DFT results

* quartz-type GeO<sub>2</sub>, sulfur-on-oxygen substitution: DFT-HSE06 net spin moment (charge +1) 1 μB, net spin moment (charge 0) 0 μB
* Nb3Co2Cu (space group P-3m1), -1% uniaxial strain along [11-20]: MACE-MPA-0 (machine-learned potential) (remark: without LO-TO splitting) top optical phonon 247 cm-1